{"compound": "HfSnSe₃", "space_group": "Pnma", "method": "r²SCAN+rVV10", "electron effective mass along the b axis [m_0]": 0.21, "c-axis electron effective mass [m_0]": 7.8, "electron effective mass m_e* along the a direction [m_0]": 11}
{"compound": "Li4TlBr5", "space_group": "P3m1", "method": "r²SCAN+rVV10", "electron eff. mass (ab plane) [m_0]": 0.74}
{"compound": "NaLaTi₂O₆", "space_group": "R3", "method": "r²SCAN", "electron eff. mass (ab plane) [m_0]": 1.2, "c-axis electron effective mass [m_0]": 1.0}
{"compound": "C6H14Cl2N2O2Pt", "space_group": "Pc", "method": "r²SCAN+rVV10", "effective mass m_n* for electrons 18° away from [101] [m_0]": 2.3, "electron effective mass along the b axis [m_0]": 16}
{"compound": "K14Fe4O13", "space_group": "P21/c", "method": "r²SCAN+U", "electron effective mass along the b axis [m_0]": 0.66, "electron effective mass perpendicular to that direction [m_0]": 0.58}
{"compound": "Lu₂O₃", "space_group": "R3̄c", "method": "r²SCAN", "electron eff. mass (ab plane) [m_0]": 0.44, "c-axis electron effective mass [m_0]": 0.40}
{"compound": "C₁₃H₇F₄N", "space_group": "P2₁", "method": "r²SCAN+rVV10", "electron effective mass along the b axis [m_0]": 2.0, "electron effective mass m_e* at 2° from c [m_0]": 30}
{"compound": "Y₃AgGeS₇", "space_group": "P6₃", "method": "r²SCAN", "electron eff. mass (ab plane) [m_0]": 1.2, "c-axis electron effective mass [m_0]": 0.57}
{"compound": "Ra₂NiF₆", "space_group": "I4/mmm", "method": "r²SCAN+U", "electron eff. mass (ab plane) [m_0]": 4.7}
{"compound": "C₁₀H₁₅Cl", "space_group": "P1̄", "method": "r²SCAN+rVV10", "effective mass m_n* for electrons 8° away from [101̄] [m_0]": 0.70, "electron effective mass m* along a direction tilted 10° from the reciprocal axis b* [m_0]": 0.92, "effective mass m_n* for electrons 27° away from [11̄1] [m_0]": 1.6}
{"compound": "Ba₂MgGa₂P₄", "space_group": "C2/m", "method": "r²SCAN", "electron effective mass along the b axis [m_0]": 0.24, "effective mass of electrons at an angle of 15° to the crystallographic a axis [m_0]": 0.55, "m_e* at 15° from the ab-plane normal [m_0]": 2.0}
{"compound": "C₁₄H₁₄S₂", "space_group": "P2₁", "method": "r²SCAN+rVV10", "electron effective mass along the b axis [m_0]": 5.7, "effective mass m_n* for electrons 5° away from [101] [m_0]": 17, "effective mass of electrons at an angle of 29° to the crystallographic a axis [m_0]": 24}